Simulation summary

With DFT-HSE06, we obtain for rhombohedral Hg₃Cd₂S₅ [R3m, #160] a calculated direct gap Eg,dir of 0.871 eV.
Calculations on the (001) facet of monoclinic RbSbO₂ [C2/c, #15] (7.0 Å thin film) with r2SCAN+D3(BJ)-ATM yield a calculated direct gap Eg,dir of 2.525 eV.
With HSE06+D3(BJ), we obtain for triclinic C₄H₂₀B₄Br₂N₂O₆ [P-1, #2] (at 3 GPa) a calculated direct gap Eg,dir of 5.020 eV, a G_VRH of 9.75 GPa, a Hill-averaged Young's modulus of 26.27 GPa and a νH of 0.347.
Calculations on Mg2SnSiN4 [I-42m] (at 4.5 GPa) with DD-r2SCANH yield a calculated direct gap Eg,dir of 4.027 eV.